First-principles data

crystal & space group & case & theory & remark & result \\
\hline
ScZn$_2$ & P6$_3$/mmc, hexagonal & - & r2SCAN & - & reflectance (450 nm) 42 %; reflectance (550 nm) 56 %; reflectance (633 nm) 58 %; reflectance (650 nm) 59 % \\
Mn3Co4Ga & P4/mmm & - & PBEsol & - & lattice constant a 5.601 Å; lattice constant c 2.842 Å; density 8.758 g/cm³; mean distance to the nearest neighbour 2.422 Å \\
Na$_{14}$Cd$_2$O$_9$ & P-3, trigonal & absolute temperature 300 K & r2SCAN & - & median free path (heat carriers) 33 nm; median speed (heat carriers) 3.0 km/s; median lifetime (heat carriers) 9.0 ps \\
(1 2 1) olivine-type Ca$_2$SiS$_4$ surface & - & terminated by S over 2 S, from the bulk band edges & HSE06 & - & surface ionization energy 6.92 eV \\
Li$_4$TiF$_7$ & Imm2, orthorhombic & - & HSE06 & - & calculated least direct gap 3.34 eV \\
Zr$_2$Cd$_3$ & P4/nmm, tetragonal & - & PBEsol & - & lowest optical phonon at the zone centre (negative if imaginary) 40.95 cm⁻¹ \\
cubic Y$_2$O$_3$ & Ia-3, cubic & N–vacancy complex (NO–VY) & HSE06 & shallow levels aren't counted & highest stable charge 4 e \\
V$_2$Pd$_2$Pt & Cmmm, orthorhombic & - & r2SCAN & - & resistivity times mean free path along worst axis 20.1 ×10⁻¹⁶ Ω m² \\
β1-NiZn & P4/mmm & (100) surface, ending in Ni over Zn and, on the other side, ending in Zn over Ni & r2SCAN & - & mean surface energy 2.12 J/m²; mean tensile surface stress averaged over directions 1.0 N/m \\
NbW3 & P4/mmm & - & r2SCAN & - & states at the Fermi level 0.37 per eV per atom \\
AgGa$_2$AsSe$_2$ & I-4m2, tetragonal & - & a search for other structures (HSE06, from learned potentials' guesses) & - & height above the crystal of the lowest other structure that a search finds 15 meV per atom \\
BiAuO2 & P21/m & - & DD-RSH-CAM with spin-orbit coupling & - & calculated band gap 2.07 eV \\
Ca2ZrNbN4 & P2/m & - & r2SCAN & - & unscreened plasma energy of free electrons 4.06 eV; least unscreened plasma energy over polarisations 3.69 eV; lowest plasmon 1.53 eV; width of clear window above plasmon 0.78 eV; sunlight absorbed by an opaque piece 62 %; daylight through a 10 nm film 78 % \\
AsOF$_3$ & P1, triclinic & - & r2SCAN+rVV10 & - & bulk over shear modulus 1.83; longitudinal sound speed 3.06 km/s; transverse sound speed 1.72 km/s; mean sound speed 1.91 km/s; Debye temperature 244 K; minimum lattice thermal conductivity 0.66 W/(m K) \\
AuC$_3$NH$_5$Cl & P2$_1$/m, monoclinic & - & r2SCAN+rVV10 & - & volume 11.8 Å³ per atom \\
HgAs$_2$O$_6$ & P-31m, trigonal & holes & HSE06 with spin–orbit coupling & - & Seebeck coefficient at 600 K (doping 1e+18 per cm³) 795 μV/K; Seebeck coefficient at 600 K (doping 1e+19 per cm³) 596 μV/K; Seebeck coefficient at 600 K (doping 1e+20 per cm³) 398 μV/K; Seebeck coefficient at 600 K (doping 1e+21 per cm³) 200 μV/K \\
BaAuAl2Ge & I4mm & - & LDA & - & calculated band gap 0.00 eV \\
TlFeTeO$_6$ & P-31c, trigonal & - & r2SCAN+U & - & electron effective mass 0.26 electron masses \\
NbMo2Si6 & C222 & +1% biaxial strain in the (001) plane & PBEsol & - & calculated band gap 0.00 eV \\
Cd3Hg2Se5 & R3m & -1% biaxial strain in the (10-10) plane & r2SCAN & - & volume 28.9 Å³ per atom \\
luzonite-type InGa$_3$P$_4$ & P-43m, cubic & - & r2SCAN & - & mean on site force constant (In) 170 N/m; mean on site force constant (Ga) 158 N/m; mean on site force constant (P) 192 N/m \\
Sr$_2$Ir$_{12}$Si$_7$ & P-6, hexagonal & - & r2SCAN & - & states at the Fermi level 0.37 per eV per atom \\
CoRuIr & Cmcm & - & r2SCAN & - & electrons per atom (filled shells, Co 3d) 7.7; band centre from the Fermi level (filled shells, Co 3d) -2.70 eV; electrons per atom (filled shells, Ru 4d) 7.2; band centre from the Fermi level (filled shells, Ru 4d) -3.43 eV; electrons per atom (filled shells, Ir 5d) 7.8; band centre from the Fermi level (filled shells, Ir 5d) -4.01 eV \\
SnTe & Cmcm, orthorhombic & - & r2SCAN+rVV10 & - & layer thickness between outermost nuclei 3.08 Å; layer spacing in the crystal 6.22 Å; shortest contact between layers 3.94 Å \\